DFT results

crystal	symmetry	functional	electrons outside the atoms per formula unit
Sc5Zn2Sb	I4/mcm	r2SCAN	0.31
Y6Pt2N	P2_1/c, No. 14	r2SCAN	0.41
La2Mg6Ag	C2/m, No. 12	r2SCAN	0.51
Ca9In3O2	C2/m, No. 12	r2SCAN	0.53